Computed values

NiMnPdS4 (space group Imma) by r2SCAN meta-GGA → volume dependence of the magnetic moment, ∂ln m/∂ln V 1.95, bulk modulus B 97.9 GPa
Y2NiIr3Ge4 (space group P-4m2) by r2SCAN meta-GGA → (ρλ)_max (worst transport axis) 47.7 ×10⁻¹⁶ Ω m², current spin polarization 13 %
C12H8Cl2N2 (space group P2_1/c) by r2SCAN+rVV10 → zz component of the N electric-field-gradient tensor in its principal axis system -10.7 ×10²¹ V/m², η of the EFG at N 0.34, magnitude of the N quadrupole coupling constant 5.27 MHz, maximum nitrogen nuclear quadrupole resonance (NQR) frequency 4.40 MHz, zz component of the Cl electric-field-gradient tensor in its principal axis system 34.6 ×10²¹ V/m², η of the EFG at Cl 0.11
Y8MgC4 (space group C2/m) by r2SCAN meta-GGA → degree of spin polarisation at the Fermi energy 5 %
calcium indate (space group Cmcm) by r2SCAN meta-GGA → αe 1.50, polaron binding energy for electrons 86 meV, electron polaron effective mass 0.35 m_0, average ħω_LO 56 meV
barium iodide (space group P-62m) by r2SCAN meta-GGA → powder SHG coefficient 0.82 pm/V, maximum second-order NLO coefficient d for co-polarized fundamental and SH waves 1.18 pm/V, nonlinear optical Miller delta δM 0.026 pm/V
NbRuCoIr (space group F-43m) by GW (G0W0 from PBE) → near-Fermi-level density of states (DOS, window half-width ≈ 0.2 eV) 1.577 states/eV per atom, spin polarization around the Fermi energy -42.82 %
MgPtSn (space group F-43m) by DFT (PBEsol) → near-Fermi-level density of states (DOS, window half-width ≈ 0.2 eV) 0.427 states/eV per atom, average band velocity magnitude at EF 9.625 10⁵ m/s, VRH shear modulus G 34.56 GPa, VRH Young's modulus 93.15 GPa, single-crystal elastic constant C11 145.6 GPa, single-crystal elastic constant C12 79.93 GPa
NiCr2O4 (space group Ima2) by r2SCAN+U → calculated minimum direct energy gap 2.36 eV; vs observed: NiCr2O4 (spinel, Fd-3m): optical gap = 1.8 eV (ceramic, 298 K, direct-transition plot, UV-Vis absorption)
BaSr5ZrO8 (space group Immm) by HSE06+BSE → BSE refractive index at 589 nm 1.984
copper metasilicate (space group Pmma), +1% biaxial strain in the (001) plane by vdW-DF-C09 (remark: not the ground state) → largest local magnetic moment (spin contribution) 0.031 Bohr magnetons
anatase hafnium oxide, electrons by HSE06 with spin–orbit coupling → Seebeck coefficient α for a doping density of 1e+18/cm³ at 900 K -597 μV/K, Seebeck coefficient α for a doping density of 1e+19/cm³ at 900 K -399 μV/K, Seebeck coefficient α for a doping density of 1e+20/cm³ at 900 K -209 μV/K, Seebeck coefficient α for a doping density of 1e+21/cm³ at 900 K -66 μV/K
Bi2SbGaS6 (space group R3m), at 3 GPa by SevenNet-l3i5+D3(BJ) (machine-learned potential) → V/N 22 Å3/atom
LaHf2Fe9 (space group R-3m) by r2SCAN meta-GGA → V/N 15 Å3/atom
Nb2Ir2Au (space group P4/mbm) by r2SCAN meta-GGA → intraband plasma frequency 4.50 eV, rms band velocity at the Fermi level 4.42 ×10⁵ m/s, figure of merit ρ0λ 12.1 ×10⁻¹⁶ Ω m², minimum plasma frequency 4.34 eV, Drude plasma energy (maximum over directions) 4.79 eV, figure of merit ρλ along the optimal transport axis 9.21 ×10⁻¹⁶ Ω m²
YCu4Zn2 (space group I4/mmm), (101) surface, 11.6 Å film by HSE06 hybrid DFT (remark: doubtful: it includes the strain energy of another functional's geometry) → surface energy per unit area 1.4 J/m2
strontium stannate (space group Imma), Sr 3d5/2 core level by HSE06 hybrid DFT → EB referred to the valence-band maximum (VBM) 129.45 eV
Cu8Al2Ge (space group C2/m) by r2SCAN meta-GGA → V/N 12 Å3/atom
M'-type yttrium tantalate, calcium incorporated on the yttrium sublattice, 1 in 4 by r2SCAN meta-GGA → lattice constant a 5.119 Å, b lattice parameter 5.468 Å, lattice parameter c 5.324 Å, average bond length at the dopant site (8 nearest neighbors) 2.433 Å, volumetric strain based on volume per atom 0.707 %
ordered Ag2Te0.5Se0.5 (space group C2/c) by r2SCAN meta-GGA → ⟨q_Bader⟩(Ag) 0.25 e, ⟨q_Bader⟩(Te) -0.37 e, ⟨q_Bader⟩(Se) -0.64 e
α-lithium oxide, copper incorporated on the lithium sublattice, in the growth that favours it most by r2SCAN with HSE06 band edges → defect formation energy at the valence band maximum (q = +2) -0.87 eV, defect formation energy at the valence band maximum (q = +1) -0.63 eV, defect formation energy at the valence band maximum (q = 0) 1.23 eV, defect formation energy at the valence band maximum (q = -1) 7.87 eV, defect formation energy at the valence band maximum (q = -2) 15.11 eV
Pt4Zn3Ga (space group Pmmm), spin-orbit: if heavy by the Boltzmann equation for a metal (on r2SCAN's electron-phonon coupling, with PBEsol's spin-orbit correction) → resistivity due to phonon scattering at 300 K, calculated with the r2SCAN functional and any correction for spin-orbit interaction 5.82 μΩ-cm, smallest principal value of the phonon-limited resistivity tensor at 300 K 4.26 μΩ-cm, ratio of the largest to the smallest principal resistivity 1.86, electron λ_mfp (300 K, r2SCAN, any SOC correction applied) 25.1 nm, Drude momentum relaxation time of electrons at 300 K in r2SCAN, with any spin-orbit coupling correction included 18.4 fs, electrical resistivity of a square nanowire 8 nm wide at 300 K (r2SCAN, with any SOC correction) 13.8 μΩ-cm
Ti4WCo3 (space group P4/mmm) by SevenNet-l3i5 (machine-learned potential) → K0 165 GPa
tungsten trioxide (space group P-42_1m), holes by r2SCAN with spin–orbit coupling → maximum power factor divided by relaxation time at 300 K 16 ×10¹⁰ W/(m K² s), maximum power factor divided by relaxation time at 600 K 42 ×10¹⁰ W/(m K² s), maximum power factor divided by relaxation time at 900 K 73 ×10¹⁰ W/(m K² s)